Crystal & Symmetry & Functional & Unit cell volume [Å³] & Number of formula units Z \\
\hline
Ag$_{2}$HgGeS$_{2}$Te$_{2}$ & C2, No. 5 & DFT-r2SCAN & 433.2 & 2 \\